We ran DFT-r2SCAN on hexagonal MgAl2 (P63/mmc, hexagonal) and found that its average partial charge on magnesium by Bader partitioning is 1.53 e and its average partial charge on aluminum by Bader partitioning is -0.76 e. When CaRhSb2 (P4/nmm) is calculated with DFT-r2SCAN, the average partial charge on calcium by Bader partitioning is 1.41 e, the average partial charge on rhodium by Bader partitioning is -0.65 e and the average partial charge on antimony by Bader partitioning is -0.38 e.